DFT results

Calculations on amorphous SiO2-GeO2-ZrO2 (30 mol% GeO2 and 12 mol% ZrO2, balance SiO2) with r2SCAN with HSE06's shift (remark: a learned potential made the glass) yield a calculated Tauc-plot optical bandgap of 6.065 eV and a n (λ = 633 nm) of 1.575.